Simulation summary

## KYbMo2O8 (space group Pbcn)
r2SCAN results
mean Bader effective charge Q_B of K: 0.90 e
mean Bader effective charge Q_B of Yb: 2.26 e
mean Bader effective charge Q_B of Mo: 2.75 e
mean Bader effective charge Q_B of O: -1.08 e

## Cu3P4S3I3 (space group #62)
r2SCAN+rVV10 results
mean Bader effective charge Q_B of Cu: 0.38 e
mean Bader effective charge Q_B of P: 0.47 e
mean Bader effective charge Q_B of S: -0.61 e
mean Bader effective charge Q_B of I: -0.40 e

## MgNi4Si6 (space group #121)
r2SCAN results
mean Bader effective charge Q_B of Mg: 1.63 e
mean Bader effective charge Q_B of Ni: -0.84 e
mean Bader effective charge Q_B of Si: 0.29 e

## TaW (space group #2)
r2SCAN results
mean Bader effective charge Q_B of Ta: 0.44 e
mean Bader effective charge Q_B of W: -0.44 e

## Hf2Zr4C3Sb3 (space group #15)
r2SCAN results
mean Bader effective charge Q_B of Hf: 1.71 e
mean Bader effective charge Q_B of Zr: 1.64 e
mean Bader effective charge Q_B of C: -2.23 e
mean Bader effective charge Q_B of Sb: -1.10 e

## La2AlSb4 (space group P-4m2)
r2SCAN+rVV10 results
mean Bader effective charge Q_B of La: 1.49 e
mean Bader effective charge Q_B of Al: 1.52 e
mean Bader effective charge Q_B of Sb: -1.13 e

## BaZn2GaSn (space group I4mm)
r2SCAN results
mean Bader effective charge Q_B of Ba: 1.22 e
mean Bader effective charge Q_B of Zn: -0.09 e
mean Bader effective charge Q_B of Ga: -0.40 e
mean Bader effective charge Q_B of Sn: -0.64 e

## KHf2S4 (space group P2/m)
r2SCAN+rVV10 results
mean Bader effective charge Q_B of K: 0.83 e
mean Bader effective charge Q_B of Hf: 2.12 e
mean Bader effective charge Q_B of S: -1.27 e